{"formula": "Pr (0001)/SnS (100)", "xc": "r2SCAN+rVV10", "shortest distance across the interface [Å]": 2.84, "interfacial dipole [eV]": -0.25}
{"formula": "V3B2 (100)/HgCdTe2 (001) [zincblende (100)]", "xc": "r2SCAN+rVV10", "shortest distance across the interface [Å]": 2.25, "interfacial dipole [eV]": -0.847}
{"formula": "Zr (10-10)/Ni3Sn4 (100)", "xc": "r2SCAN+rVV10", "shortest distance across the interface [Å]": 2.49}
{"formula": "TaRu (101)/ZnSnSb2 (110)", "xc": "r2SCAN+rVV10", "shortest distance across the interface [Å]": 2.59, "interfacial dipole [eV]": 0.14}
{"formula": "LaB6 (111)/CaF2 (111)", "xc": "r2SCAN+rVV10", "shortest distance across the interface [Å]": 2.45, "interfacial dipole [eV]": 0.974}
{"formula": "SrSn2As2 (0001)/GaP (110)", "xc": "r2SCAN+rVV10", "shortest distance across the interface [Å]": 2.76, "interfacial dipole [eV]": -0.80}
{"formula": "ZrRu (100)/TaP (001)", "xc": "r2SCAN+rVV10", "shortest distance across the interface [Å]": 2.61, "contact potential difference Φ(ZrRu) − Φ(TaP) [eV]": -0.555}
{"formula": "P6422 TaSi2(0001) on R-3m Bi2Se3(0001)", "xc": "r2SCAN+rVV10", "shortest distance across the interface [Å]": 2.60, "interfacial dipole [eV]": -0.34}
{"formula": "TaO2 (100)/AgAlTe2 (101)", "xc": "r2SCAN+rVV10", "shortest distance across the interface [Å]": 1.81, "interfacial dipole [eV]": -0.37}
{"formula": "VN (100)/NiO (100)", "xc": "r2SCAN+rVV10", "shortest distance across the interface [Å]": 2.06}
{"formula": "Fd-3m ZnAl2O4(111) on R-3 MgTiO3(01-12)", "xc": "r2SCAN+rVV10", "shortest distance across the interface [Å]": 1.80}
{"formula": "Fm-3m ScS(100) on P-3m1 Mg3Sb2(10-11)", "xc": "r2SCAN+rVV10", "shortest distance across the interface [Å]": 2.56, "interfacial dipole [eV]": -0.270}
{"formula": "P4/mbm Hf3Ge2(110) on P-3m1 ZrS2(0001)", "xc": "r2SCAN+rVV10", "shortest distance across the interface [Å]": 2.29, "interfacial dipole [eV]": -0.89}
{"formula": "Nb3Sn (110)/RbLuO2 (10-14)", "xc": "r2SCAN+rVV10", "shortest distance across the interface [Å]": 2.07, "interfacial dipole [eV]": 3.40}
{"formula": "bcc W (110)/Sr2PdO3 (001)", "xc": "r2SCAN+rVV10", "shortest distance across the interface [Å]": 1.95, "interfacial dipole [eV]": 2.78}
{"formula": "Ta2Te3 (20-1)/4H SiC (11-20)", "xc": "r2SCAN+rVV10", "shortest distance across the interface [Å]": 2.79, "interfacial dipole [eV]": -0.40}